Computed values

According to HSE06 hybrid DFT, α-Na<sub>3</sub>UO<sub>4</sub> has a maximum absolute site-projected moment within U spheres of 0.85 μB.
According to r2SCAN+rVV10, Sb(SO<sub>4</sub>)(OH)·H<sub>2</sub>O (P2<sub>1</sub>/c, no. 14) has a main component V<sub>zz</sub> of the EFG tensor at Sb of -30.3 ×10²¹ V/m², a Sb quadrupolar asymmetry parameter η<sub>Q</sub> of 0.10, an unsigned quadrupole coupling constant (QCC) of Sb of 397 MHz, a frequency of the uppermost Sb NQR line of 119 MHz, a main component V<sub>zz</sub> of the EFG tensor at S of 3.68 ×10²¹ V/m² and a S quadrupolar asymmetry parameter η<sub>Q</sub> of 0.53.